r2SCAN+rVV10 gives AlC₂ClSc₂ (No. 160) a conventional cell volume (hexagonal axes) of 257.8 Å³ and a number of atoms in the cell of 18.
r²SCAN predicts that Al₂MgSi₂ (No. 164) has a conventional cell volume (Z = 1) of 95.00 Å³.
HISS gives Au₃HfHgLi (No. 8) a conventional cell volume (Z = 2) of 217.8 Å³.
SevenNet-0 (machine-learned potential) gives BeCu₂SSe₃Sn (No. 1) a conventional cell volume (Z = 1) of 169.4 Å³.
rev-vdW-DF2 predicts that TaRhCu2Ni2 (Imm2) has a conventional cell volume of 148.6 Å³ and a number of formula units Z of 2.
r2SCAN+D3(BJ) predicts that H₆Na₂Pd (No. 225) has a conventional cell volume (36 atoms) of 368.9 Å³.
PET-OMat-S+D3(BJ) (machine-learned potential) gives MgO₂Zn (No. 26) a conventional cell volume of 96.09 Å³ and a number of formula units Z of 2.
r²SCAN predicts that N₁₂Nb₂Re₅W (No. 150) has a conventional cell volume (20 atoms) of 226.6 Å³ and a volume per atom of 11.33 Å³.
r²SCAN gives GeS₄Sc₂ (No. 119) a conventional cell volume (14 atoms) of 288.6 Å³.
r²SCAN predicts that PbHgSe2 (C2/m) has a conventional cell volume (Z = 4) of 423.8 Å³ and a volume per atom of 26.49 Å³.
r²SCAN gives SnPb5SiO8 (Imm2) a conventional cell volume (30 atoms) of 593.3 Å³.
r²SCAN gives In8Sn3 (C2/m) a conventional cell volume of 586.1 Å³ and a number of formula units Z of 2.
r2SCAN+rVV10 predicts that Cu₃V (No. 221) has a conventional cell volume of 50.12 Å³, a number of formula units Z of 1 and a volume per atom of 12.53 Å³.
EAM (force field) predicts that face-centered cubic gold has a conventional cell volume (4 atoms) of 67.91 Å³.
r2SCAN+rVV10 gives HgO (I4/mmm) a conventional cell volume of 56.52 Å³ and a number of atoms in the cell of 4.
r2SCAN+SOC gives AuCu₃Sn₆ (No. 166) a conventional cell volume (hexagonal axes, 30 atoms) of 643.3 Å³.
r2SCAN+rVV10 predicts that NbV7Te8 (C2/m) has a conventional cell volume of 727.7 Å³, a number of formula units Z of 2 and a volume per atom of 22.74 Å³.
vdW-DF2 gives NaCdI3 (C2/m) a conventional cell volume (Z = 4) of 806.3 Å³.
r²SCAN predicts that AgAl₂Y (No. 63) has a conventional cell volume of 315.2 Å³ and a number of formula units Z of 4.
r²SCAN predicts that GdSiTa (No. 129) has a conventional cell volume (6 atoms) of 126.1 Å³.
PET-OMAD-S (machine-learned potential) gives C₃Nb₄Ta₂ (No. 164) a conventional cell volume (Z = 1) of 123.8 Å³.
r2SCAN+rVV10 gives KNi₄Te₄ (No. 139) a conventional cell volume (18 atoms) of 400.9 Å³.
PBEsol predicts that AlAsGa₃Sb₃ (No. 8) has a conventional cell volume of 434.3 Å³ and a number of formula units Z of 2.
PET-OMAD-S (machine-learned potential) predicts that Ba2HfTiRh2P4 (C222) has a conventional cell volume of 412.6 Å³ and a number of formula units Z of 2.
r²SCAN predicts that GeLiRu (No. 139) has a conventional cell volume of 189.2 Å³ and a number of atoms in the cell of 12.
revTPSS gives Li₅Pd (No. 189) a conventional cell volume of 95.41 Å³ and a number of formula units Z of 1.
r²SCAN gives NbNiAu (C2/m) a conventional cell volume of 180.7 Å³ and a number of atoms in the cell of 12.
rev-vdW-DF2 gives AlN₃Sc₂ (No. 164) a conventional cell volume (6 atoms) of 62.32 Å³.
rMS-RPBEl predicts that CuPdSc₂ (No. 123) has a conventional cell volume (Z = 1) of 71.14 Å³ and a volume per atom of 17.78 Å³.
PBE+D3(BJ) predicts that MoS₃TaTe (No. 156) has a conventional cell volume of 117.1 Å³ and a number of formula units Z of 1.
HSE06 gives CoH₆NaSr (No. 216) a conventional cell volume (36 atoms) of 378.8 Å³.
r²SCAN gives Ni3Cu2P8 (P-1) a conventional cell volume of 422.8 Å³ and a number of formula units Z of 2.